DFT results

Q: What does HSE06 + spin-orbit coupling give for Ge5As2Te8 (No. 164)?
A: The thermopower S (undoped, T = 300 K) is 178 uV/K.

Task: estimate the r2SCAN + spin-orbit coupling result for La3Ge3Cl2 (C2/m) (remark: The undoped crystal's own electrons and holes change the coefficient by 10 μV/K or more up to 10²¹ per cm³ at 300 K, up to 10²¹ at 600 K and up to 10²¹ at 900 K, and the second set's often at heavier doping and lower temperature too. Those values, of which some even have their sign reversed, hang on the overlap, and on giving electrons and holes the same relaxation time. r2SCAN can close a real gap. HSE06 gives these bands no gap).
Answer: Seebeck coefficient S of the undoped material at 300 K along the principal axis of lowest conductivity 2 uV/K, Seebeck coefficient S of the undoped material at 600 K along the principal axis of lowest conductivity 1 uV/K and Seebeck coefficient S of the undoped material at 900 K along the principal axis of lowest conductivity -1 uV/K